Q: What does r2SCAN with HSE06 band edges give for interstitial S in Ca2SiS4 [Pnma]?
A: The zero-phonon transition energy for hole capture by the q = -2 defect is 2.30 eV, the lattice reorganization energy λ (h⁺ capture, initial q = -2) is 0.72 eV, the average phonon energy for hole capture in charge state -2 is 26 meV, the lower limit of the Huang-Rhys parameter for hole capture at q = -2 is 27.3, the ΔEb (classical, nonradiative hole capture, q = -2) is 0.86 eV and the emission peak energy for radiative hole capture in charge state -2 is 1.57 eV.

Q: What does r2SCAN+rVV10 with HSE06 band edges give for Cl on S's site in GaS [R-3m]?
A: The zero-phonon transition energy for hole capture by the q = -1 defect is 1.51 eV, the lattice reorganization energy λ (h⁺ capture, initial q = -1) is 0.67 eV, the average phonon energy for hole capture in charge state -1 is 20 meV, the lower limit of the Huang-Rhys parameter for hole capture at q = -1 is 33.1, the ΔEb (classical, nonradiative hole capture, q = -1) is 0.26 eV and the emission peak energy for radiative hole capture in charge state -1 is 0.84 eV.

Q: What does r2SCAN with HSE06 band edges give for V_Se in tetragonal AgAl3As2Se2 [P-4m2]?
A: The zero-phonon transition energy for hole capture by the q = -1 defect is 1.17 eV, the lattice reorganization energy λ (h⁺ capture, initial q = -1) is 0.21 eV, the average phonon energy for hole capture in charge state -1 is 30 meV, the lower limit of the Huang-Rhys parameter for hole capture at q = -1 is 7.2, the ΔEb (classical, nonradiative hole capture, q = -1) is 1.08 eV and the emission peak energy for radiative hole capture in charge state -1 is 0.96 eV.

Task: estimate the r2SCAN with HSE06 band edges result for Mo_Zr in polar orthorhombic ZrO2.
Answer: ZPL energy for electron capture by the +1 charge state 2.76 eV, relaxation energy E_rel (electron capture, initial charge +1) 0.87 eV, mean phonon energy of the q → q − 1 electron-capture transition with q = +1 76 meV, HR factor S, lower limit (e⁻ capture, charge state +1) 11.5, classical ΔEb for nonradiative electron capture at charge +1 1.02 eV and PL peak position for radiative electron capture by the +1 charge state 1.89 eV

Q: What does r2SCAN with HSE06 band edges give for P on Si's site in SrMg3SiN4 [I41/a]?
A: The zero-phonon transition energy for hole capture by the q = 0 defect is 3.42 eV, the lattice reorganization energy λ (h⁺ capture, initial q = 0) is 1.01 eV, the average phonon energy for hole capture in charge state 0 is 62 meV, the lower limit of the Huang-Rhys parameter for hole capture at q = 0 is 16.3 and the emission peak energy for radiative hole capture in charge state 0 is 2.41 eV.

Q: What does r2SCAN with HSE06 band edges give for V_O in monoclinic Ca3ZrSi2O9 [P2_1/c] (Wyck. 4e, frac. coords [0.34, 0.61, 0.02])?
A: The zero-phonon transition energy for hole capture by the q = +1 defect is 3.84 eV, the lattice reorganization energy λ (h⁺ capture, initial q = +1) is 1.33 eV, the average phonon energy for hole capture in charge state +1 is 56 meV, the lower limit of the Huang-Rhys parameter for hole capture at q = +1 is 23.9, the ΔEb (classical, nonradiative hole capture, q = +1) is 1.19 eV and the emission peak energy for radiative hole capture in charge state +1 is 2.51 eV.

Q: What does r2SCAN with HSE06 band edges give for Sr on Ga's site in Sr3GaN3 [P63/m]?
A: The zero-phonon transition energy for hole capture by the q = -1 defect is 1.08 eV, the lattice reorganization energy λ (h⁺ capture, initial q = -1) is 0.32 eV, the average phonon energy for hole capture in charge state -1 is 36 meV, the lower limit of the Huang-Rhys parameter for hole capture at q = -1 is 9.1, the ΔEb (classical, nonradiative hole capture, q = -1) is 0.44 eV and the emission peak energy for radiative hole capture in charge state -1 is 0.75 eV.

Q: What does r2SCAN with HSE06 band edges give for V_Sc in orthorhombic LaScO3 [Pnma]?
A: The ZPL energy for electron capture by the +1 charge state is 4.43 eV, the relaxation energy E_rel (electron capture, initial charge +1) is 3.26 eV, the PL peak position for radiative electron capture by the +1 charge state is 1.17 eV and the emission FWHM at 300 K for electron capture in charge state +1 is 1.06 eV.

Q: What does r2SCAN with HSE06 band edges give for V_O in rhombohedral Sr3WO6 [R-3] (18f site at (0.03, 0.18, 0.41)) (remark: further charges may be stable)?
A: The zero-phonon transition energy for hole capture by the q = +1 defect is 3.35 eV, the lattice reorganization energy λ (h⁺ capture, initial q = +1) is 1.14 eV, the average phonon energy for hole capture in charge state +1 is 52 meV, the lower limit of the Huang-Rhys parameter for hole capture at q = +1 is 21.9, the ΔEb (classical, nonradiative hole capture, q = +1) is 1.07 eV and the emission peak energy for radiative hole capture in charge state +1 is 2.21 eV.

Task: estimate the r2SCAN with HSE06 band edges result for Sc_i in rhombohedral ScInO3 [R-3] (remark: further charges may be stable).
Answer: zero-phonon transition energy for hole capture by the q = +2 defect 3.86 eV, lattice reorganization energy λ (h⁺ capture, initial q = +2) 0.99 eV, average phonon energy for hole capture in charge state +2 64 meV, lower limit of the Huang-Rhys parameter for hole capture at q = +2 15.6, ΔEb (classical, nonradiative hole capture, q = +2) 2.07 eV and emission peak energy for radiative hole capture in charge state +2 2.87 eV

Q: What does r2SCAN+rVV10 with HSE06 band edges give for V_Cd in tetragonal ordered CdSe0.5S0.5 [P-4m2]?
A: The ZPL energy for electron capture by the -1 charge state is 0.63 eV, the relaxation energy E_rel (electron capture, initial charge -1) is 0.52 eV, the mean phonon energy of the q → q − 1 electron-capture transition with q = -1 is 14 meV, the HR factor S, lower limit (e⁻ capture, charge state -1) is 36.8 and the classical ΔEb for nonradiative electron capture at charge -1 is 0.01 eV.

Q: What does r2SCAN with HSE06 band edges give for Mg_Ga in beta-Ga2O3 (Wyck. 4i, x/a = 0.34, y/b = 0, z/c = 0.19) (remark: further charges may be stable)?
A: The ZPL energy for electron capture by the 0 charge state is 2.90 eV, the relaxation energy E_rel (electron capture, initial charge 0) is 1.11 eV, the mean phonon energy of the q → q − 1 electron-capture transition with q = 0 is 55 meV, the HR factor S, lower limit (e⁻ capture, charge state 0) is 20.3, the classical ΔEb for nonradiative electron capture at charge 0 is 0.72 eV and the PL peak position for radiative electron capture by the 0 charge state is 1.79 eV.

Q: What does r2SCAN with HSE06 band edges give for O_i in orthorhombic Sm(SeO3)Cl [Pnma] (remark: further charges may be stable)?
A: The ZPL energy for electron capture by the -1 charge state is 3.04 eV, the relaxation energy E_rel (electron capture, initial charge -1) is 2.15 eV, the mean phonon energy of the q → q − 1 electron-capture transition with q = -1 is 31 meV, the HR factor S, lower limit (e⁻ capture, charge state -1) is 69.1, the classical ΔEb for nonradiative electron capture at charge -1 is 0.09 eV and the PL peak position for radiative electron capture by the -1 charge state is 0.89 eV.

Q: What does r2SCAN+rVV10 with HSE06 band edges give for Te_Al in tetragonal BaAl2Te4 [P4/nbm] (Wyckoff position 2d (0.75, 0.25, 0.5))?
A: The zero-phonon transition energy for hole capture by the q = 0 defect is 1.13 eV, the lattice reorganization energy λ (h⁺ capture, initial q = 0) is 0.49 eV, the average phonon energy for hole capture in charge state 0 is 14 meV, the lower limit of the Huang-Rhys parameter for hole capture at q = 0 is 35.5, the ΔEb (classical, nonradiative hole capture, q = 0) is 0.21 eV and the emission peak energy for radiative hole capture in charge state 0 is 0.64 eV.

Q: What does r2SCAN with HSE06 band edges give for N_O in pyrochlore-type La2Zr2O7 (48f site at (0.42, 0.12, 0.12))?
A: The ZPL energy for electron capture by the 0 charge state is 3.61 eV, the relaxation energy E_rel (electron capture, initial charge 0) is 1.21 eV, the mean phonon energy of the q → q − 1 electron-capture transition with q = 0 is 51 meV, the HR factor S, lower limit (e⁻ capture, charge state 0) is 23.9 and the PL peak position for radiative electron capture by the 0 charge state is 2.40 eV.

Task: estimate the r2SCAN with HSE06 band edges result for interstitial Mg in Mg2ZnS3 [Cc] (remark: further charges may be stable).
Answer: zero-phonon transition energy for hole capture by the q = 0 defect 2.75 eV, lattice reorganization energy λ (h⁺ capture, initial q = 0) 0.67 eV, average phonon energy for hole capture in charge state 0 37 meV, lower limit of the Huang-Rhys parameter for hole capture at q = 0 18.2, ΔEb (classical, nonradiative hole capture, q = 0) 1.60 eV and emission peak energy for radiative hole capture in charge state 0 2.07 eV